MACE-MPA-0 (machine-learned potential) run on ScTaO4 (P-4m2) finished: unit cell volume (Z = 1) = 64.60 Å³
EAM (force field) run on CoNiFe (Imm2) finished: unit cell volume (Z = 2) = 67.19 Å³, volume per atom = 11.20 Å³